Computed values

At the r2SCAN+U level, Al1 Cu1 F6 Ni1 [P3̄1c] shows a Ni quadrupolar coupling magnitude of 2.05 MHz, a highest Ni NQR frequency of 1.03 MHz, a Vzz at the Al nucleus of 0.39 ×10²¹ V/m², an EFG asymmetry parameter η at the Al site of 0.00, an Al quadrupolar coupling magnitude of 1.37 MHz and a highest Al NQR frequency of 0.412 MHz.
At the DFT (r2SCAN) level, O6 Pa1 Rb6 [R3̄] shows an O quadrupolar coupling magnitude of 2.19 MHz and a highest O NQR frequency of 0.653 MHz.